DFT results

| Compound | Symmetry | Functional | Remark | Result |
|---|---|---|---|---|
| La<sub>2</sub>MgTiO<sub>6</sub> | R-3, No. 148 | r2SCAN | has imaginary modes | lowest phonon frequency ω<sub>min</sub> (imaginary shown as negative) -28 cm⁻¹; maximum phonon wavenumber 731 cm⁻¹ |
| CsMgAsO4·6H2O | F-43m | r2SCAN | has imaginary modes | lowest phonon frequency ω<sub>min</sub> (imaginary shown as negative) -62 cm⁻¹; maximum phonon wavenumber 3361 cm⁻¹ |
| Ba(O2)5 | P4/mmm | r²SCAN+rVV10 | has imaginary modes | lowest phonon frequency ω<sub>min</sub> (imaginary shown as negative) -71 cm⁻¹ |
| YAuOTe | P4/nmm | r2SCAN | has imaginary modes | lowest phonon frequency ω<sub>min</sub> (imaginary shown as negative) -46 cm⁻¹; maximum phonon wavenumber 551 cm⁻¹; zone-center wavenumber ν<sub>LO</sub> of the highest longitudinal mode 533 cm⁻¹ |
| CsSnI<sub>3</sub> | P4/mbm, No. 127 | r²SCAN+rVV10 | has imaginary modes | lowest phonon frequency ω<sub>min</sub> (imaginary shown as negative) -14 cm⁻¹; maximum phonon wavenumber 140 cm⁻¹; zone-center wavenumber ν<sub>LO</sub> of the highest longitudinal mode 134 cm⁻¹ |
| AgAsSe<sub>2</sub> | R-3m, No. 166 | r2SCAN | has imaginary modes | lowest phonon frequency ω<sub>min</sub> (imaginary shown as negative) -95 cm⁻¹ |
| SrY<sub>2</sub>PdO<sub>5</sub> | P4/mbm, No. 127 | r2SCAN | has imaginary modes | lowest phonon frequency ω<sub>min</sub> (imaginary shown as negative) -96 cm⁻¹; maximum phonon wavenumber 748 cm⁻¹; zone-center wavenumber ν<sub>LO</sub> of the highest longitudinal mode 747 cm⁻¹ |
| Sr3Ga10GeO20 | C2/m | r2SCAN | has imaginary modes | lowest phonon frequency ω<sub>min</sub> (imaginary shown as negative) -40 cm⁻¹; maximum phonon wavenumber 854 cm⁻¹; zone-center wavenumber ν<sub>LO</sub> of the highest longitudinal mode 852 cm⁻¹ |
| La<sub>3</sub>As<sub>2</sub>O<sub>7</sub>Br | P4<sub>2</sub>/mnm, No. 136 | r2SCAN | has imaginary modes | lowest phonon frequency ω<sub>min</sub> (imaginary shown as negative) -45 cm⁻¹; maximum phonon wavenumber 791 cm⁻¹ |
| Ca2FeO3Cl | P4/nmm | r²SCAN+U | has imaginary modes | lowest phonon frequency ω<sub>min</sub> (imaginary shown as negative) -107 cm⁻¹; maximum phonon wavenumber 752 cm⁻¹; zone-center wavenumber ν<sub>LO</sub> of the highest longitudinal mode 747 cm⁻¹ |